At the learned potential, on a structure that it relaxed and DFT didn't level, HfMoSi(210) surface [#62] shows an adsorption energy of O by a learned potential, on a structure that it relaxed and DFT didn't of -2.00 eV.